r2SCAN+rVV10 predicts that RuMg₂Sr₃O₃ (P4/nmm, no. 129) has a cell volume V of 302.9 Å³, a number of atoms in the cell of 18 and a volume per atom of 16.83 Å³.
CHGNet 0.3.0 (machine-learned potential) gives AlMn₄Ti (F-43m, no. 216) a volume of the conventional unit cell (Z = 4) of 298.0 Å³.
BEEF-vdW predicts that Rh2Sb (Fm-3m) has a unit cell volume (Z = 4) of 223.7 Å³.
DFT-r2SCAN gives Rh₃Y₂Ca₂ (R-3m, no. 166) a conventional cell volume (hexagonal axes) of 481.3 Å³ and a number of atoms in the cell of 21.
DFT-r2SCAN gives Ca2ZnGe3 (Fddd) a unit cell volume (Z = 16) of 2120 Å³.
DFT-r2SCAN gives Ba2VO4 (P21/c) a unit cell volume of 483.8 Å³, a number of formula units Z of 4 and a volume per atom of 17.28 Å³.
DFT-r2SCAN gives Hf₂₁TlSb₁₃N₁₅ (R3, no. 146) a volume of the conventional unit cell (hexagonal axes) of 2972 Å³, a number of atoms in the cell of 150 and a volume per atom of 19.81 Å³.
DFT-r2SCAN gives aluminium orthovanadate (C2/m, no. 12) a cell volume V (24 atoms) of 254.4 Å³.
r2SCAN+U predicts that MnBeSiO₄ (Cc, no. 9) has a unit-cell volume of 305.5 Å³ and a number of formula units Z of 4.
SevenNet-0 (machine-learned potential) predicts that ordered ZnSe₀.₈Te₀.₂ (R3m, no. 160) has a unit-cell volume (hexagonal axes, 30 atoms) of 742.5 Å³.
DFT-PBEsol predicts that In₃Pd₂NiCa₆ (Cmmm, no. 65) has a volume of the unit cell (24 atoms) of 569.0 Å³.
PET-OMAD-S (machine-learned potential) gives Ti₃MgN (Pm-3m, no. 221) a unit cell volume of 71.17 Å³, a number of atoms in the cell of 5 and a volume per atom of 14.23 Å³.
DFT-PBEsol gives Bi₃PbRh₄ (P-6m2, no. 187) a unit cell volume (Z = 1) of 164.0 Å³ and a volume per atom of 20.50 Å³.
r2SCAN+rVV10 predicts that L21 SnPd₂Mn has a conventional cell volume (Z = 4) of 257.5 Å³ and a volume per atom of 16.09 Å³.
DFT-r2SCAN gives ZrTiCN (R3m, no. 160) a unit cell volume (hexagonal axes) of 134.5 Å³ and a number of atoms in the cell of 12.
vdW-DF gives Al₆Au₅Pd (C2/m, no. 12) a cell volume (Z = 2) of 436.5 Å³.